DFT results

| crystal | symmetry | method | remark | result |
|---|---|---|---|---|
| CaLaFeSnO$_{6}$ | Pc | r2SCAN+U | - | calculated minimum direct band gap 2.81 eV; calculated band-gap energy (incl. SOC) 2.78 eV |
| Sr$_{2}$PdSb$_{2}$ | C2/m | r2SCAN+rVV10 | - | resistivity–mean free path product along the worst axis 109 ×10⁻¹⁶ Ω m² |
| Y$_{6}$Ni$_{13}$Al$_{4}$ | Im$\bar{3}$m | r2SCAN | - | volume 16 A^3/atom |
| RbCdIrCl$_{6}$ | P312 | HISS | doubtful | m$_{h}$* (harmonic average over directions) 2.782 m_0 |
| TiNiRuIr | Pmmm | r2SCAN | - | Ni quadrupolar coupling constant C$_{Q}$ (absolute value) 4.35 MHz; highest NQR transition frequency for Ni 2.29 MHz; Ru-site V$_{zz}$ 3.74 ×10²¹ V/m²; Ru quadrupolar coupling constant C$_{Q}$ (absolute value) 41.6 MHz; highest NQR transition frequency for Ru 11.4 MHz |
| PbCdIn$_{2}$Cl$_{6}$ | P4mm | r2SCAN+rVV10 | - | VB1–VB2 splitting 0.29 eV |
| AgRuCl$_{4}$ | P$\bar{1}$ | r2SCAN+rVV10 | - | effective mass m$_{n}$* for electrons 15° away from the a axis 2.1 m_0; electron effective mass m$_{e}$* at 15° from c 3.8 m_0; electron effective mass m* along a direction tilted 9° from the reciprocal axis b* 21 m_0 |
| melt-quenched amorphous Si$_{0.75}$K$_{0.25}$O$_{1.63}$ | - | r2SCAN+rVV10 | a learned potential made the glass; the cells have voids; this method failed its lab check; its conductivities tend to be low | Allen-Feldman thermal conductivity at 600 K 0.780 W m⁻¹ K⁻¹ |